Formula	Space group	Theory	Result
orthorhombic SrBiO2I	Cmcm	r2SCAN	electronic permittivity 4.46; ionic permittivity 8.35; refractive index 2.11; birefringence 0.143; reflectance below the gap 0.128; electronic polarisability 14.9 Å³ per formula unit
rhombohedral BaFeF6	R-3m	r2SCAN+U	plasma frequency 1.38 eV; rms Fermi velocity 1.40 ×10⁵ m/s; resistivity times mean free path 38.0 ×10⁻¹⁶ Ω m²; lowest plasma frequency 1.20 eV; highest plasma frequency 1.67 eV; resistivity times mean free path along best axis 25.8 ×10⁻¹⁶ Ω m²